Simulation summary

Compound	Symmetry	Case	Theory	Result
cubic Laves phase HfW2	-	-	Eliashberg theory (on r2SCAN's linear response, with PBEsol's spin-orbit correction)	electronic heat capacity coefficient calculated with r2SCAN, after any correction for spin-orbit interaction 3.08 mJ/(mol K²); superconducting transition temperature from anisotropic Eliashberg theory in r2SCAN, including any correction for spin-orbit coupling 0.0 K; electron-phonon coupling constant λ 0.19; superconducting transition temperature from isotropic Eliashberg theory 0.0 K; electron–phonon coupling constant times mean square phonon energy (r2SCAN, including any spin–orbit correction) 66 meV²; logarithmic moment ω_log of the Eliashberg spectral function at the r2SCAN level, after any spin-orbit correction 17.4 meV
orthorhombic HfNbB2	Amm2	-	Eliashberg theory (on r2SCAN's linear response, with PBEsol's spin-orbit correction)	electronic heat capacity coefficient calculated with r2SCAN, after any correction for spin-orbit interaction 4.19 mJ/(mol K²); superconducting transition temperature from anisotropic Eliashberg theory in r2SCAN, including any correction for spin-orbit coupling 0.1 K; electron-phonon coupling constant λ 0.33; Tc (iso. Eliashberg, r2SCAN, incl. any SOC correction) 0.0 K; electron–phonon coupling constant times mean square phonon energy (r2SCAN, including any spin–orbit correction) 670 meV²; logarithmically averaged phonon energy ħω_log 32.9 meV
monoclinic Sc5AsTe5	C2/m	-	Eliashberg theory (on r2SCAN's linear response, with PBEsol's spin-orbit correction)	electronic heat capacity coefficient calculated with r2SCAN, after any correction for spin-orbit interaction 13.73 mJ/(mol K²); superconducting transition temperature from anisotropic Eliashberg theory in r2SCAN, including any correction for spin-orbit coupling 0.0 K; electron-phonon coupling constant λ 0.24; Tc (iso. Eliashberg, r2SCAN, incl. any SOC correction) 0.0 K; electron–phonon coupling constant times mean square phonon energy (r2SCAN, including any spin–orbit correction) 89 meV²; logarithmic moment ω_log of the Eliashberg spectral function at the r2SCAN level, after any spin-orbit correction 15.8 meV
tetragonal Nb3Se2	I4/mmm	-	r2SCAN with the coupling to phonons	electronic heat capacity coefficient calculated with r2SCAN, after any correction for spin-orbit interaction 5.45 mJ/(mol K²)
hexagonal LiNbB4	P6/mmm	spin-orbit: if heavy	r2SCAN with the coupling to phonons	electronic heat capacity coefficient calculated with r2SCAN, after any correction for spin-orbit interaction 1.48 mJ/(mol K²)